Computed values

RhIrZn6 [Pmm2] by r2SCAN => electrons per atom (filled shells, Rh 4d) 8.9, band centre from the Fermi level (filled shells, Rh 4d) -2.50 eV, electrons per atom (filled shells, Ir 5d) 8.6, band centre from the Fermi level (filled shells, Ir 5d) -2.77 eV, electrons per atom (filled shells, Zn 3d) 10, band centre from the Fermi level (filled shells, Zn 3d) -7.64 eV
Br6KSnY [P-31c, #163] by r2SCAN+SOC => r2SCAN gap with the coupling 3.71 eV
rhombohedral Bi2Te2S(0001) on a trigonal Ge2Sb2Te5(0001) substrate by r2SCAN+rVV10 => work of separation 0.319 J/m², shortest distance across 3.91 Å
W2MoSi [P42/mmc] by PBEsol => lowest optical phonon at the zone centre (negative if imaginary) 111.9 cm⁻¹, resistivity from phonons at 300 K (in the basal plane) 13.71 μΩ cm, resistivity from phonons at 300 K (along c) 13.51 μΩ cm, electron-phonon coupling constant λ 0.438, electrons' mean free path at 300 K 7.375 nm
AgCu4Er [F-43m, #216] by r2SCAN (remark: without LO-TO splitting) => highest zone-center phonon frequency 288 cm⁻¹
Bi2NOSr6 [Fm-3m, #225] by r2SCAN+rVV10 => colour CIELAB (L*) 55, colour CIELAB (a*) -4, colour CIELAB (b*) -14, colour CIELAB (C*) 14
Cu3S3TeV [R3m, #160] by r2SCAN => largest Pockels coefficient 1.41 pm/V, largest n3r 30.5 pm/V, largest n3r over the permittivity along the field 3.70 pm/V
Cu2GaSe4Tl [I-42m, #121] by N12 => lowest optical phonon at the zone centre (negative if imaginary) 50.54 cm⁻¹